Computed values

According to r2SCAN+rVV10, Eu4Sb2O [I4/mmm] has a net spin magnetic moment including spin–orbit interaction of 27.90 μB per formula unit.